Task: estimate the DFT-HSE06 result for orthorhombic Cr3KF9 in Amm2, #38.
Answer: computed band-gap energy 0.00 eV

Q: What does DFT-r2SCAN give for CaAg2Ge2 in I4/mmm (-2% uniaxial strain along [110])?
A: The lowest zone-center optical phonon frequency (negative if imaginary) is 63.96 1/cm.

Task: estimate the DFT-r2SCAN result for hexagonal FeMnLa3S7 in P63, #173 (at 600 K).
Answer: lattice thermal conductivity along the a axis 0.87 W/(m K), lattice thermal conductivity along the b axis 0.87 W/(m K) and lattice thermal conductivity along the c axis 1.1 W/(m K)

Task: estimate the r²SCAN+rVV10 result for orthorhombic URb2OS3 in Immm, #71.
Answer: me* along b 3.5 m_e and electron effective mass along the a axis 5.8 m_e